Calculated properties

Formula	Symmetry	Case	Functional	Remark	Result	experiment
BaAg4Ge2	Cmmm	-	DFT (r2SCAN)	-	mean Bader charge (Ba) 1.28 e; mean Bader charge (Ag) -0.14 e; mean Bader charge (Ge) -0.36 e	-
Li₂BeSiO₄ (lithium beryllium silicate)	P2₁/c	-	DFT (r2SCAN)	-	density 2.68 g/cm³; energy above competing phases 18 meV/atom; cohesive energy 5.69 eV/atom	Li2BeSiO4 (liberite, Pc): density 2.688 g/cm³
Ca₂GeN₂	Cmce	-	hybrid DFT (HSE06)	-	theoretical band gap 0.00 eV	-
Sr₂Ag₂ZrS₅	C2/m	-	r2SCAN + spin-orbit coupling	The undoped crystal's own electrons and holes change the coefficient by 10 μV/K or more up to 10¹⁸ per cm³ at 600 K and up to 10¹⁹ at 900 K, and the second set's often at heavier doping and lower temperature too. Those values, of which some even have their sign reversed, hang on the gap, and on giving electrons and holes the same relaxation time. r2SCAN usually makes a gap too narrow. HSE06 gives these bands a gap of 1.16 eV	undoped conductivity over relaxation time (best conducting, 300 K) 2.6e-05 ×10¹⁸ per Ω m s; undoped conductivity over relaxation time (best conducting, 600 K) 0.027 ×10¹⁸ per Ω m s; undoped conductivity over relaxation time (best conducting, 900 K) 0.36 ×10¹⁸ per Ω m s; undoped conductivity over relaxation time (second, 300 K) 8.7e-06 ×10¹⁸ per Ω m s; undoped conductivity over relaxation time (second, 600 K) 0.0080 ×10¹⁸ per Ω m s; undoped conductivity over relaxation time (second, 900 K) 0.092 ×10¹⁸ per Ω m s	-
HgZnTe2	P-4m2	interstitial Hg, in the growth that favours it most	r2SCAN+rVV10 with HSE06 band edges	further charges may be stable	formation energy with Fermi level at valence band top (charge +1) 1.40 eV; formation energy with Fermi level at valence band top (charge 0) 1.97 eV	-
KInBr₄ (potassium tetrabromoindate)	Pnna	point defect Ni_In, under the most favorable growth conditions for the defect	r2SCAN+rVV10 with HSE06 band edges	further charges may be stable	formation energy with Fermi level in mid gap 1.85 eV	-
Rb2AuCuSe2	C2/m	-	DFT (r2SCAN)	without LO-TO splitting	highest zone-center phonon 309 cm-1	-
CaSb4Te7	P-3m1	holes	HSE06 + spin-orbit coupling	-	Seebeck coefficient at 900 K (doping 1e+19 per cm³) 137 μV/K; Seebeck coefficient at 900 K (doping 1e+20 per cm³) 170 μV/K; Seebeck coefficient at 900 K (doping 1e+21 per cm³) 66 μV/K	-